First-principles data

| compound | symmetry | theory | result |
|---|---|---|---|
| Y2IrRh | Fm-3m | DFT-PBEsol | unit-cell volume (16 atoms) 309.8 Å³ |
| Hf2NbN3 | Immm, #71 | DFT-PBEsol | unit-cell volume (Z = 2) 133.5 Å³ |
| PuGa2 | P6/mmm, #191 | DFT-PBEsol | unit-cell volume (Z = 1) 58.00 Å³ |
| Bi2OS2 | C2/m, #12 | HSE06+D3 | unit-cell volume (Z = 4) 468.4 Å³ |